First-principles data

Formula  Space group  System  Functional  a-axis lattice thermal conductivity [W/(m K)]  b-axis lattice thermal conductivity [W/(m K)]  κ_L along c [W/(m K)]
LuWO4Cl  P-1  at 300 K  r2SCAN  2.5  2.9  2.5